crystal  functional  remark  phononic thermal conductivity k_ph at 300 K [W/(m·K)]
a-Co-Ni-B (27 at.% Ni and 16 at.% B, balance Co)  r2SCAN  a learned potential made the glass; some cells are partly ordered; this method failed its lab check  0.93